At the r2SCAN+rVV10 level, C13H18N2O (P21) shows an effective electron mass in the b direction of 4.8 m_0 and an electron effective mass along [100] of 10 m_0.
According to r²SCAN, Ba4Ag2Au (C2/m) has a shortest Ag–Ag bond length of 2.92 Å and a dNN(Ba–Au) of 3.28 Å.